First-principles data

r2SCAN run on Ti8In4BN3 (P-3m1) finished: shear modulus = 89.5 GPa, Young's modulus = 220 GPa, Poisson ratio = 0.23, density = 6.27 g/cm³, hydrostatic bulk modulus = 137 GPa, universal anisotropy index = 0.01